cubic copper(I) nitride, +3% uniaxial strain parallel to [111]; PBEsol; lowest zone-centre optic mode frequency (negative when imaginary): 77.21 cm-1
bismuth triborate (C2, #5); G0W0 from r2SCAN (with r2SCAN's spin-orbit coupling added); calculated spin-orbit-corrected G0W0 minimum direct gap: 6.32 eV; calculated difference between the direct and fundamental band gaps (G0W0+SOC): 0.49 eV
CaCu3Ge4O12 (Im-3, #204); r2SCAN; Pugh ratio (K/G): 1.68; speed of longitudinal sound waves: 8.18 km/s; transverse elastic wave velocity vt: 4.71 km/s; average sound speed v_avg: 5.23 km/s; Debye temperature θD: 738 K; κph,min: 2.2 W m⁻¹ K⁻¹
SrLaNiRuO6 (Pc, #7); r2SCAN+U; √⟨u_a²⟩ of Sr at 298 K: 0.080 Å; root mean square displacement (RMSD) of Sr along the crystallographic b axis at 298 K: 0.083 Å; u_rms of Sr along c at 298 K: 0.078 Å; √⟨u_a²⟩ of La at 298 K: 0.076 Å; root mean square displacement (RMSD) of La along the crystallographic b axis at 298 K: 0.079 Å; u_rms of La along c at 298 K: 0.074 Å
PdPt2Sn6 (P-3m1, #164); r2SCAN; modulus of elasticity in shear: 28.1 GPa; modulus of elasticity: 77.1 GPa; Poisson's ratio (μ): 0.37; volumetric mass density: 9.84 g/cm³; bulk modulus (K): 101 GPa; A^U: 0.04
Rb2TlCrBr6 (P21/c, #14); r2SCAN+U+rVV10; electron effective mass: 11.00 mₑ
Y2CoAu (P4/mmm, #123); r2SCAN; NN Y–Co separation: 2.97 Å; NN Y–Au separation: 3.09 Å
Y2Ga8Al (P4/mmm); r2SCAN; Y-4d N(EF) per eV per Y atom: 0.37; Ga-4s N(EF) per eV per Ga atom: 0.094; Ga-4p N(EF) per eV per Ga atom: 0.25; Al-3p N(EF) per eV per Al atom: 0.12
LaMg4Ni2 (I4/mmm), double counting: fixed, bands: r2scan, kelvin: 600; r2SCAN+DMFT at 600 K with a fixed double counting, paramagnetic; paramagnetic DMFT band gap: 0.0 eV; DMFT mass enhancement: 1.21; Sommerfeld coefficient γ per formula unit from DMFT: 15.8 mJ/(mol K²); maximum persistent local magnetic moment along one axis in the paramagnetic state (DMFT): 0.10 μ_B; largest instantaneous local magnetic moment along one axis from DMFT: 0.94 μ_B
CaCu4In8 (I4/mmm); r2SCAN; electric field gradient Vzz at Ca: 0.49 ×10²¹ V/m²; η of the EFG at Ca: 0.00; modulus of the calcium nuclear quadrupole coupling e²Qq/h: 0.482 MHz; frequency of the uppermost Ca NQR line: 0.103 MHz; electric field gradient Vzz at Cu: -1.27 ×10²¹ V/m²; η of the EFG at Cu: 0.32
BaAlBr6 (Fm-3m, #225), constrained to the CaAlBr6 lattice; PBEsol; N(E) within ~0.2 eV of EF: 0.970 states/eV per atom
TiMoC2 (R3m); HSE12s; V/N: 10.0 Å3/atom
CuCrTiS4 (Imma, #74); r2SCAN; modulus of elasticity in shear: 42.6 GPa; modulus of elasticity: 112 GPa; Poisson's ratio (μ): 0.31; volumetric mass density: 3.95 g/cm³; bulk modulus (K): 96.9 GPa; A^U: 0.12; vs experimental value: CuCrTiS4 (spinel, Fd-3m): density 3.93 g/cm³ (X-ray density)
TaFe2Rh (P4/mmm); r2SCAN; absolute value of the spin moment μS at the Ta site (SOC included): 0.51 μ_B; absolute value of the spin moment μS at the Fe site (SOC included): 2.39 μ_B; total ms (with SOC): 3.88 μB per formula unit
Zr3Ru2Si4(010) surface (C2/m, #12), 6.0 Å thick film; HSE12; calculated Eg: 0.00 eV
CaV4O10 (Pmm2); HSE06; optical permittivity ε_opt: 4.03; refractive index (RI): 2.01; linear birefringence: 0.267; optical reflectivity at photon energies below Eg: 0.112; electronic polarizability volume: 23.3 Å³ per formula unit
SrAg4Sb4 (I4/m, #87); HSEsol; V/N: 27.9 Å3/atom
SrLaMnFeO6 (Cm, #8); r2SCAN+U; Nv at room temperature: 5.5e+19 per cm³; energy separation to the next valence band of the same spin: 0.00 eV; absolute energy difference between the majority- and minority-spin VBMs: 0.44 eV
HoBCO (Ba2HoCu3O7); r2SCAN; occupation n_5p per Ba atom: 5.9; EF-referenced center of mass of the occupied Ba 5p partial DOS: -10.90 eV; occupation n_5d per Ho atom: 1.2; EF-referenced center of mass of the occupied Ho 5d partial DOS: -3.76 eV; occupation n_3d per Cu atom: 9.2; EF-referenced center of mass of the occupied Cu 3d partial DOS: -2.81 eV
LiTlNiF6 (P42nm); r2SCAN+U shifted to the HSE06 gap; long-wavelength refractive index: 1.60; optical permittivity ε_opt: 2.55; real refractive index (589 nm): 1.62; optical anisotropy Δn in the long-wavelength limit: 0.043; birefringence value (Δn) at λ = 589 nm: 0.046; Abbe number Vd: 35
LaMg2TaN4 (Pmn21), electrons; HSE06 with spin–orbit coupling; S (900 K, doping 1e+18 cm⁻³): -554 μV/K; S (900 K, doping 1e+19 cm⁻³): -357 μV/K; S (900 K, doping 1e+20 cm⁻³): -173 μV/K; S (900 K, doping 1e+21 cm⁻³): -76 μV/K
Y3As2S (Immm, #71); r2SCAN; elastic stiffness C11: 162 GPa; elastic stiffness C12: 27.0 GPa; elastic stiffness C13: 69.5 GPa; elastic stiffness C22: 210 GPa; elastic stiffness C23: 26.8 GPa; elastic stiffness C33: 159 GPa
Y2BiFeO7 (Imma, #74); r2SCAN+U; NN Fe–O separation: 2.00 Å; NN Bi–O separation: 2.07 Å; NN Y–O separation: 2.24 Å
KAg2AcI6 (R-3, #148); r2SCAN+rVV10; electric field gradient Vzz at Ac: 2.89 ×10²¹ V/m²; η of the EFG at Ac: 0.00; electric field gradient Vzz at I: 20.6 ×10²¹ V/m²; η of the EFG at I: 0.77; modulus of the iodine nuclear quadrupole coupling e²Qq/h: 342 MHz; frequency of the uppermost I NQR line: 94.0 MHz
Sr3Zr2O7 (I4/mmm); r2SCAN; bandgap pressure coefficient αP: 12.6 meV/GPa; calculated volumetric deformation potential of the energy gap: -1.76 eV; calculated volume deformation potential of the minimum direct band gap: -0.47 eV; bulk modulus (K): 140 GPa
AgBi2InS5 (Cmc21), holes; r2SCAN with spin–orbit coupling (remark: The undoped crystal's own electrons and holes change the coefficient by 10 μV/K or more up to 10¹⁸ per cm³ at 900 K, and the second set's often at heavier doping and lower temperature too. Those values hang on the gap, and on giving electrons and holes the same relaxation time. r2SCAN usually makes a gap too narrow. HSE06 gives these bands a gap of 1.51 eV); S (600 K, doping 1e+18 cm⁻³): 651 μV/K; S (600 K, doping 1e+19 cm⁻³): 453 μV/K; S (600 K, doping 1e+20 cm⁻³): 260 μV/K; S (600 K, doping 1e+21 cm⁻³): 83 μV/K
Ti4GeAsN2 (P-6m2, #187); r2SCAN; average volume of titanium atoms by Bader partitioning: 9.2 Å3; average volume of germanium atoms by Bader partitioning: 21.8 Å3; average volume of arsenic atoms by Bader partitioning: 20.3 Å3; average volume of nitrogen atoms by Bader partitioning: 11.9 Å3
ScZr12In3 (P4/mmm, #123); r2SCAN; V/N: 22.6 Å3/atom
Pr2BC2 (I4/mmm), (103) surface; r2SCAN; specific surface energy: 1.28 J/m2
non-crystalline SrO-doped SiO2 (24 mol% SrO); r2SCAN+rVV10 (remark: a learned potential made the glass; this method failed its lab check; its conductivities tend to be low); κAF at 600 K: 0.876 W m⁻¹ K⁻¹
BeCd3S4 (I-42m, #121); HSE06; lattice parameter a: 5.635 Å; lattice parameter c: 11.14 Å; volumetric mass density: 4.457 g/cm³; mean nearest-neighbor separation: 2.287 Å; min. S–1NN distance: 2.132 Å; maximum first-shell S–neighbour separation r_max: 2.132 Å
Nb2SbO6 (C2/c, #15); r2SCAN; electric field gradient Vzz at Nb: 3.67 ×10²¹ V/m²; η of the EFG at Nb: 0.66; modulus of the niobium nuclear quadrupole coupling e²Qq/h: 28.4 MHz; frequency of the uppermost Nb NQR line: 4.56 MHz; electric field gradient Vzz at Sb: -35.4 ×10²¹ V/m²; η of the EFG at Sb: 0.42